Calculated properties

At the r2SCAN level, Y2FeRhGa4 (space group Amm2) shows a states at the Fermi level of 0.43 per eV per atom.

According to r2SCAN, RbNi(CN)2Cl (space group I4/mmm) (remark: has imaginary modes; without LO-TO splitting) has a highest zone-center phonon frequency of 2239 cm⁻¹.